Nb5W2 in I4/mmm, tetragonal was studied in r2SCAN meta-GGA, where its formation enthalpy equals -0.01 eV per atom.